We ran r2SCAN meta-GGA on Mo$_{3}$P (trimolybdenum phosphide) in C2/m, #12 and found that its total spin moment is 0.00 μB/formula unit.